Simulation summary

orthorhombic RaAg2Au4 (space group Pmn21, orthorhombic) by r²SCAN => cell volume (14 atoms) 313.5 Å³